formula & symmetry & case & method & remark & result & experimental value \\
\hline
Am2Ti3O8 & C2/m & - & r2SCAN+U & - & Fermi-level density of states 0.18 per eV per atom & - \\
C17H16Cl3N3O & P-1 & - & r2SCAN+rVV10 & - & Bader partial charge averaged over C sites 0.17 e; Bader partial charge averaged over H sites 0.11 e; Bader partial charge averaged over O sites -0.66 e; Bader partial charge averaged over N sites -1.08 e; Bader partial charge averaged over Cl sites -0.25 e & - \\
KCaBO$_3$ & No. 12 & - & r2SCAN meta-GGA & - & abs(C$_Q$) for B 2.60 MHz; highest nuclear quadrupole resonance frequency of boron 1.30 MHz & - \\
CsVOCl$_4$ & No. 5 & - & r2SCAN meta-GGA & - & low-frequency dielectric constant 6 & - \\
Ba$_2$Ni$_2$Zn(0001) & No. 166 & - & RPBE & - & hydrogen adsorption energy calculated with the RPBE functional -0.42 eV; sulfur adsorption energy calculated with the RPBE functional -2.44 eV; difference in energy of adsorption (H minus S) at the GGA-RPBE level 2.01 eV & - \\
Li2MgSiO4 & P21/c & - & r2SCAN meta-GGA & - & 1D u$_{rms}$(Li) at 0 K 0.081 Å; 1D u$_{rms}$(Mg) at 0 K 0.051 Å; 1D u$_{rms}$(Si) at 0 K 0.041 Å; 1D u$_{rms}$(O) at 0 K 0.056 Å & - \\
TiNi4 & I4/m & - & DFT (PBEsol) & - & K$_0$ 214 GPa & - \\
Sr4N2HCl & R-3m & - & PBE0 & - & frequency of the lowest Γ-point optical mode (negative values denote imaginary frequencies) 42.03 cm^-1 & - \\
PbZrO$_3$ & No. 11 & - & DFT (PBEsol) & - & direction-averaged optical dielectric constant 6.463; directionally averaged long-wavelength refractive index 2.542 & PbZrO3 (Pbam): electronic permittivity 4.8, refractive index 2.2 (at 589 nm, greatest principal value) \\
Sr$_2$Mg(BO$_3$)$_2$ & No. 166 & negative charge carriers (e⁻) & HSE06 + spin-orbit coupling & - & Seebeck coefficient (1e+18 cm⁻³ doping, 300 K) -408 μV/K; Seebeck coefficient (1e+19 cm⁻³ doping, 300 K) -217 μV/K; Seebeck coefficient (1e+20 cm⁻³ doping, 300 K) -71 μV/K & - \\
Y$_2$PCl$_2$ & No. 164 & - & r2SCAN+rVV10 & - & mean Bader atomic volume of yttrium 15.2 Å3; mean Bader atomic volume of phosphorus 29.5 Å3; mean Bader atomic volume of chlorine 31.6 Å3 & - \\
CsAlSi$_4$Te$_{10}$ & No. 82 & - & r2SCAN meta-GGA & - & density ρ 3.45 g/cm³; energy relative to competing phases 14 meV atom⁻¹; cohesive energy 3.17 eV/atom & - \\
NbV$_3$Ru$_6$ & No. 11 & - & r2SCAN meta-GGA & - & Nb 4d orbital occupancy per atom 4.1; barycentre of the filled part of the Nb 4d band referenced to the Fermi energy -2.89 eV; V 3d orbital occupancy per atom 3.8; barycentre of the filled part of the V 3d band referenced to the Fermi energy -2.91 eV; Ru 4d orbital occupancy per atom 7.3; barycentre of the filled part of the Ru 4d band referenced to the Fermi energy -3.21 eV & - \\
a-Dy$_{0.6}$In$_{0.4}$O$_{1.5}$ in contact with 4H-SiC & - & - & dielectric-dependent PBE0 & a learned potential made the glass; 4f levels left out & calculated insulator bandgap E$_g$ 4.069 eV & - \\
Ti$_2$NbZnN & No. 123 & - & r2SCAN meta-GGA & - & plasma frequency 2.12 eV; root-mean-square Fermi velocity 3.03 ×10⁵ m/s; product of resistivity and mean free path 35.0 ×10⁻¹⁶ Ω m²; minimum unscreened plasma frequency 1.87 eV; max. plasma freq. 2.54 eV; resistivity × MFP along the best axis 25.8 ×10⁻¹⁶ Ω m² & - \\
ZrO$_2$(100) (P4$_2$/nmc)/SiC(110) (F$\bar{4}$3m) heterojunction & - & - & r2SCAN+rVV10 with HSE06 band edges & - & valence-band edge of ZrO$_2$ above that of SiC -3.39 eV; conduction-band edge of ZrO$_2$ above that of SiC 0.0826 eV & the interface of SiC with ZrO2: conduction band offset 1.6 eV (ZrO2's edge is the higher, film, SiC is 4H polytype) \\